Simulation summary

DFT-HSE06 gives MgO$_{4}$Ta$_{2}$ [#58] a cell volume of 154.8 Å³, a number of formula units Z of 2 and a volume per atom of 11.06 Å³.

DFT-PBEsol gives GaInLu$_{2}$O$_{6}$ [#187] a cell volume of 129.0 Å³ and a number of formula units Z of 1.

DFT-HSE06 gives Sc2GeSe [P63/mmc] a cell volume of 168.5 Å³ and a number of atoms in the cell of 8.

SevenNet-0 (machine-learned potential) predicts that Al$_{4}$Ga$_{3}$InN$_{2}$Sb$_{6}$ [#8] has a cell volume of 873.5 Å³, a number of formula units Z of 2 and a volume per atom of 27.30 Å³.

HSE12 gives Cu$_{3}$Ga [#139] a cell volume of 100.7 Å³ and a number of formula units Z of 2.

DFT-r2SCAN predicts that AlZn$_{2}$Zr$_{5}$ [#139] has a cell volume (Z = 2) of 315.1 Å³.

DFT-PBEsol gives KScSTe [R3m] a cell volume (hexagonal axes) of 317.2 Å³, a number of formula units Z of 3 and a volume per atom of 26.43 Å³.

PBE+U predicts that Mg2V3O8 [P31c] has a cell volume (26 atoms) of 287.6 Å³.

DFT-r2SCAN predicts that BeF$_{6}$Hf [#63] has a cell volume of 442.2 Å³, a number of formula units Z of 4 and a volume per atom of 13.82 Å³.

r2SCAN+rVV10 gives As$_{2}$Cs$_{3}$ [#15] a cell volume (20 atoms) of 803.6 Å³.

r2SCAN+rVV10 predicts that Ir$_{2}$Ti [#65] has a cell volume of 172.7 Å³ and a number of formula units Z of 4.

DFT-HSE06 gives NaBaPtH3 [P63/mmc] a cell volume (12 atoms) of 195.6 Å³.

DFT-r2SCAN predicts that InAlB2N4 [Pm] has a cell volume (8 atoms) of 72.44 Å³.

DFT-r2SCAN gives Ag$_{3}$BiF$_{6}$ [#14] a cell volume (20 atoms) of 318.6 Å³.

DFT-PBEsol gives CCa$_{4}$I$_{4}$ [#139] a cell volume (18 atoms) of 510.7 Å³.

revPBE+D3(BJ) gives SSeSn [#156] a cell volume (Z = 3) of 211.1 Å³.

SCAN+rVV10 predicts that Au$_{7}$Co [#225] (remark: not the ground state) has a cell volume of 526.3 Å³ and a number of atoms in the cell of 32.

DFT-r2SCAN gives InTi$_{2}$W [#225] a cell volume of 273.6 Å³, a number of formula units Z of 4 and a volume per atom of 17.10 Å³.

DFT-PBEsol gives GaPt$_{6}$Sb [#225] a cell volume (32 atoms) of 497.1 Å³.

MACE-MPA-0 (machine-learned potential) predicts that LaNdO3 [P3m1] has a cell volume (5 atoms) of 80.37 Å³.

GFN1-xTB (tight binding) gives ordered Ta$_{0.5}$Nb$_{0.5}$WS$_{4}$ [#25] a cell volume (12 atoms) of 199.3 Å³.

DFT-HSE06 predicts that Ca$_{2}$Se$_{4}$Sn [#55] has a cell volume of 367.3 Å³ and a number of formula units Z of 2.

DFT-r2SCAN gives Pd3Ag [Cmmm] a cell volume of 123.4 Å³, a number of atoms in the cell of 8 and a volume per atom of 15.42 Å³.

PET-OMat-S (machine-learned potential) gives TiGe3C4 [P3m1] a cell volume of 100.2 Å³, a number of atoms in the cell of 8 and a volume per atom of 12.52 Å³.

r2SCAN+rVV10 predicts that LiLuSe$_{4}$Sn$_{2}$ [#65] has a cell volume of 398.4 Å³, a number of atoms in the cell of 16 and a volume per atom of 24.90 Å³.

DFT-PBEsol predicts that CGeHfSn [#160] has a cell volume (hexagonal axes, Z = 3) of 245.8 Å³ and a volume per atom of 20.48 Å³.

vdW-DF2 predicts that AlAs$_{4}$Ga$_{6}$P$_{3}$ [#44] has a cell volume of 677.0 Å³ and a number of atoms in the cell of 28.

DFT-PBEsol predicts that NTi$_{3}$Zn [#221] has a cell volume (Z = 1) of 66.89 Å³.

DFT-r2SCAN gives SbSnTa [#70] a cell volume (48 atoms) of 1059 Å³.

r2SCAN+rVV10 predicts that PuSbSe [#129] has a cell volume (6 atoms) of 154.3 Å³.

DFT (LDA) predicts that NSSc$_{2}$ [#123] has a cell volume of 55.22 Å³, a number of formula units Z of 1 and a volume per atom of 13.80 Å³.

MACE-MPA-0 (machine-learned potential) predicts that AlGaS$_{3}$ [#167] has a cell volume (hexagonal axes) of 561.3 Å³ and a number of formula units Z of 6.